First-principles data

Compound; Space group; System; Theory; Remark; Result
Y₃NiAl₅; P6̄2m, no. 189; -; r²SCAN; -; "interband ε2 (0.5 eV) 44; interband ε2 (0.75 eV) 25; interband ε2 (1 eV) 25; interband ε2 (1.25 eV) 26; interband ε2 (1.5 eV) 31; interband ε2 (2 eV) 22"
ordered Hf₀.₂Zr₀.₈; Immm, no. 71; -; PBEsol; doubtful: the cells may differ in a second way, such as a distortion that only some of them made, so their differences needn't come from the stated change; lowest optical phonon at the zone centre (negative if imaginary) 73.89 cm⁻¹
PbSe(110) [Fm3̄m] covered by Nb₃Ge(110) [Pm3̄n]; -; -; r2SCAN+rVV10; this method failed a lab check: work of separation; work of separation 2.65 J/m²
rhombohedral LaAlO₃; R3̄c, no. 167; V_O-V_Al associate; HSE06; a level of v_Al–v_O may be missing; binding energy (positive if they attract) (between neutral defects) 6.87 eV
Sc₂Pd₃Al; P3̄m1, no. 164; -; r²SCAN; -; "states at the Fermi level per eV per atom of its element (Sc 3d) 0.67; states at the Fermi level per eV per atom of its element (Pd 4d) 0.24; states at the Fermi level per eV per atom of its element (Al 3p) 0.56"
Nb₂PtSe₂S₄; C2/m, no. 12; at 600 kelvin; r2SCAN+rVV10; -; "frequency below which heat is carried (50%) 48 cm-1; frequency below which heat is carried (90%) 172 cm-1"
CaMg₉Al₃; C2/m, no. 12; -; r²SCAN; -; "states at the Fermi level per eV per atom of its element (Ca 3d) 0.55; states at the Fermi level per eV per atom of its element (Al 3p) 0.39"
tetragonal Sr₂MgWO₆; -; point defect Sr_Mg; r2SCAN with HSE06 band edges; -; "zero phonon line (electron capture at charge +1) 3.43 eV; relaxation energy (electron capture at charge +1) 1.50 eV; mean phonon energy (electron capture at charge +1) 56 meV; lower bound on the Huang Rhys factor (electron capture at charge +1) 26.9; classical barrier to nonradiative capture (electron capture at charge +1) 0.62 eV; emission peak if radiative (electron capture at charge +1) 1.92 eV"
α-BeO; -; V_Be-Li_Be associate; PBE0; "Li_Be–v_Be(+2) can rearrange into a lower defect; the host may rearrange around Li_Be–v_Be(+2); Li_Be–v_Be can rearrange into a lower defect"; binding energy (positive if they attract) (Li_Be(+1) + v_Be(+1) → Li_Be–v_Be(+2)) 0.27 eV
ordered Hf₀.₈Zr₀.₂S₁.₆Te₀.₄; C2/m, no. 12; freestanding sheet, 2-layer stack; r2SCAN+D3(BJ); -; cleavage energy 0.3 J/m²
GeTe(112̄0) [R3m] on a ZnTe(110) [F4̄3m] substrate; -; -; r2SCAN+rVV10 with HSE06 band edges; -; conduction offset (film less substrate) -0.74 eV
VO(PO₄); P4/n, no. 85; -; r2SCAN+rVV10; -; "rms displacement along one axis at 0 K (V) 0.038 Å; rms displacement along one axis at 0 K (P) 0.039 Å; rms displacement along one axis at 0 K (O) 0.058 Å"